{"compound": "B-O5Ta2", "system": "substitutional Ir on the Ta site (Ir(Ta))", "method": "hybrid DFT (HSE06)", "ZPL of the conduction-band-to-defect transition (initial charge state 0) [eV]": 2.57, "relaxation energy E_rel (electron capture, initial charge 0) [eV]": 0.95, "mean phonon energy of the q → q − 1 electron-capture transition with q = 0 [meV]": 82, "lower-bound Huang-Rhys factor for capture of an electron by the defect with charge 0": 11.6, "classical barrier height Eb for radiationless electron capture at defect charge 0 [eV]": 0.68, "PL peak position for radiative electron capture by the 0 charge state [eV]": 1.61}